Ba2La2Cu2S4TeSe [Amm2] by PET-MAD-S 1.6 (machine-learned potential) => enthalpy of formation -1.9 eV/atom
LaPtAsO6 [P312] by G0W0+BSE (remark: doubtful) => binding energy of the lowest Q = 0 exciton 1.688 eV, lowest bright exciton energy 3.450 eV, RI at 589 nm (incl. excitons) 2.104
Sc3Bi2Se [Immm] by r²SCAN => lowest q = 0 optical phonon frequency ν_opt (minus sign if imaginary) 52.39 cm⁻¹
V4Fe5Zn [P4/mmm] by r²SCAN => mean V Bader volume 10.5 Å3, mean Fe Bader volume 14.1 Å3, mean Zn Bader volume 12.8 Å3